According to r2SCAN+rVV10 shifted to the HSE06 gap, C32H26O6 in P-1 has a long-wavelength limit of the optical refractive index n_∞ of 1.86, an ε_inf of 3.45, a refractive index at 589 nm of 1.94, a long-wavelength refractive-index anisotropy of 0.426, a birefringence at 589 nm of 0.499 and an Abbe number of 10.